ZnCrTe2 (Pmmm) was studied in GGA-PBE (remark: not the ground state), where its total spin moment equals 0.00 μB/formula unit.